Simulation summary

According to DFT-r2SCAN, monoclinic silver phosphide (Ag3P11) in #8 has a largest shear thickness coupling k2 of 0.4 %, a largest clamped film e31f of 0.17 C/m² and a largest harvesting figure of 0.3 GPa. At the r²SCAN+rVV10 and r²SCAN level, orthorhombic ordered Mg0.5Zn0.5Te in #26 shows a largest shear thickness coupling k2 of 0.6 %, a largest clamped film e31f of 0.13 C/m² and a largest harvesting figure of 0.2 GPa. At the r²SCAN+rVV10 and r²SCAN level, hexagonal ordered W0.875Mo0.125Se2 in #187 shows a largest shear thickness coupling k2 of 0.0 %, a largest clamped film e31f of 0.03 C/m² and a largest harvesting figure of 0 GPa. According to r²SCAN+rVV10 and r²SCAN, monoclinic magnesium mercury telluride (MgHg2Te3) in #9 has a largest shear thickness coupling k2 of 0.4 %, a largest clamped film e31f of 0.14 C/m² and a largest harvesting figure of 0.1 GPa. According to r²SCAN and HSE06, cubic gold aluminum chromium sulfide (AuAlCr4S8) in #216 has a largest shear thickness coupling k2 of 0.2 %, a largest clamped film e31f of 0.10 C/m² and a largest harvesting figure of 0.1 GPa. At the r²SCAN+rVV10 and r²SCAN level, Ag2SnTeS2 in Cmc21 shows a largest shear thickness coupling k2 of 3.5 %, a largest clamped film e31f of 0.41 C/m² and a largest harvesting figure of 1.4 GPa. According to DFT-r2SCAN, triclinic N2OSrW in #1 has a largest shear thickness coupling k2 of 34.1 %, a largest clamped film e31f of 3.82 C/m² and a largest harvesting figure of 26.7 GPa. According to r²SCAN+rVV10 and r²SCAN, tetragonal barium lanthanum selenide (BaLa2Se4) in #122 has a largest shear thickness coupling k2 of 1.9 %, a largest clamped film e31f of 0.39 C/m² and a largest harvesting figure of 0.85 GPa. At the DFT-r2SCAN level, AgZn2InS4 in I-42m shows a largest shear thickness coupling k2 of 1.6 %, a largest clamped film e31f of 0.22 C/m² and a largest harvesting figure of 0.6 GPa. At the DFT-r2SCAN level, monoclinic MgNa4Se6Si2 in #5 shows a largest shear thickness coupling k2 of 0.3 %, a largest clamped film e31f of 0.07 C/m² and a largest harvesting figure of 0.06 GPa. At the r²SCAN+rVV10 and r²SCAN level, rhombohedral As4Ga4HgSe in #160 shows a largest shear thickness coupling k2 of 0.7 %, a largest clamped film e31f of 0.22 C/m² and a largest harvesting figure of 0.4 GPa.